Computed values

orthorhombic SrCaCuSb<sub>2</sub> (Cmc2<sub>1</sub>) was studied in r2SCAN+rVV10, where its states at Fermi level with spin-orbit coupling equals 0.50 per eV per atom.